DFT results

- Cd4OS3 (space group Pmn21), S on O's site, in the growth that favours it most: r2SCAN with HSE06 band edges formation energy (charge 0, Fermi level at VBM) 0.10 eV